Within r2SCAN with HSE06 band edges, F on O's site in Na3OCl [Pm-3m] (in the growth that favours it most) (remark: further charges may be stable) is found to have a formation energy at the VBM for charge state +1 of -2.47 eV and a formation energy at the VBM for charge state 0 of 1.09 eV. orthorhombic Ba<sub>2</sub>Y(CO<sub>3</sub>)<sub>2</sub>F<sub>3</sub> [Pbcn, orthorhombic] was studied in r2SCAN, where its stiffness coefficient c<sub>44</sub> equals 37.3 GPa, its stiffness coefficient c<sub>55</sub> equals 25.3 GPa and its stiffness coefficient c<sub>66</sub> equals 33.3 GPa. Within LDA, Ta [Im-3m] (+1.12% shear strain between [001] and [110]) is found to have a density of states within about 0.2 eV of the Fermi energy of 1.308 states/eV per atom, an average Fermi velocity of 6.226 10⁵ m/s, an elastic strain energy of 0.552 meV per atom and a shear stress of 0.919 GPa. orthorhombic UIrGe [Pnma, orthorhombic] was studied in r2SCAN+rVV10, where its ΔE<sub>f</sub> equals -0.73 eV/atom. Experiment gives NiSi (Pnma) a band gap of 0 eV (metallic, no gap). MnP-type NiSi [Pnma] was studied in HSE06, where its calculated energy gap equals 0.00 eV. Within r2SCAN, orthorhombic Sc<sub>5</sub>Sn<sub>2</sub>Bi<sub>2</sub> [Cmce, orthorhombic] is found to have a Bi 6s electron count per atom (filled states) of 1.7, an E<sub>F</sub>-referenced center of mass of the occupied Bi 6s partial DOS of -11.39 eV, a Bi 6p electron count per atom (filled states) of 4.0 and an E<sub>F</sub>-referenced center of mass of the occupied Bi 6p partial DOS of -2.90 eV. Within HSE06+BSE, rhombohedral BiAlF<sub>6</sub> [R-3, rhombohedral] is found to have an electron–hole binding energy of the lowest direct excitonic state of 1.433 eV, a lowest bright exciton energy of 5.641 eV and a refractive index at λ = 589 nm from the Bethe–Salpeter equation of 1.692. SrAg2Si2 [I4/mmm] was studied in r2SCAN, where its average phonon frequency of the Sr atoms equals 121 cm⁻¹, its average phonon frequency of the Ag atoms equals 93 cm⁻¹ and its average phonon frequency of the Si atoms equals 254 cm⁻¹. Within r2SCAN0, monoclinic WAlO<sub>4</sub> [C2/m, monoclinic] (ε<sub>biax</sub> = -1.2% in the (001) plane) is found to have a calculated smallest direct gap of 3.381 eV. monoclinic Mg<sub>3</sub>ZnSe<sub>2</sub>S<sub>2</sub> [Pm, monoclinic] (2/2 superlattice) was studied in HSE06, where its calculated energy gap equals 3.35 eV. Within r2SCAN+rVV10, monoclinic PtAu<sub>2</sub>In<sub>2</sub>Bi<sub>2</sub> [C2/m, monoclinic] is found to have an elastic shear modulus of 24.6 GPa, a Young's modulus of elasticity of 67.5 GPa, a Poisson coefficient of 0.37, a mass density of 12.2 g/cm3, a bulk modulus of elasticity of 87.0 GPa and a universal anisotropy index A^U of 2.0. orthorhombic LaFeSi [Pnma, orthorhombic] was studied in r2SCAN, where its lanthanum 5d density of states at the Fermi energy per eV per lanthanum atom equals 0.45, its lanthanum 4f density of states at the Fermi energy per eV per lanthanum atom equals 0.075, its iron 3d density of states at the Fermi energy per eV per iron atom equals 0.77 and its silicon 3p density of states at the Fermi energy per eV per silicon atom equals 0.16.